{"compound": "Sc₆O₅", "space_group": "C2/m, #12", "method": "r2SCAN", "net magnetic moment per formula unit [μB]": 0.00}